First-principles data

Within GGA-PBEsol, Zn6MgSe6Te (R3m, #160) is found to have a unit-cell volume (hexagonal axes, 42 atoms) of 993.2 Å³.
CsU2P3O12 (P2_1/c, #14) was studied in r²SCAN+U, where its unit cell volume (Z = 4) equals 1223 Å³ and its volume per atom equals 16.98 Å³.
Within GGA-PBEsol, GaScY2O6 (R3, #146) is found to have a unit cell volume (hexagonal axes) of 372.4 Å³, a number of formula units Z of 3 and a volume per atom of 12.41 Å³.
Rb3PdP (Cmcm) was studied in r²SCAN+rVV10, where its volume of the conventional unit cell (20 atoms) equals 723.6 Å³.
Ni4Pt2CoFe (C222, #21) was studied in GGA-PBEsol, where its unit cell volume (Z = 2) equals 188.9 Å³ and its volume per atom equals 11.80 Å³.
Within r²SCAN, Al2ZrSc (Amm2, #38) is found to have a unit cell volume of 158.3 Å³ and a number of formula units Z of 2.
Within GGA-PBEsol, SnSi2CGe2 (P3m1, #156) is found to have a unit cell volume (Z = 2) of 233.9 Å³ and a volume per atom of 19.49 Å³.
Pt3Pd3GeSi2 (P-6, #174) was studied in MACE-MPA-0 (machine-learned potential), where its unit-cell volume (Z = 1) equals 135.4 Å³.
Cu2CdGeS4 (C2) was studied in r²SCAN, where its unit cell volume equals 317.9 Å³ and its number of atoms in the cell equals 16.
Within r²SCAN+rVV10, Sr4Ca2PbSnO2 (Cmmm) is found to have a unit cell volume (Z = 2) of 509.4 Å³ and a volume per atom of 25.47 Å³.
Within r²SCAN, dibarium silicide (Ba2Si) (P-62m, #189) is found to have a conventional cell volume of 344.1 Å³, a number of atoms in the cell of 9 and a volume per atom of 38.23 Å³.
PtSnS (P213) was studied in r²SCAN, where its unit cell volume equals 234.1 Å³ and its number of formula units Z equals 4.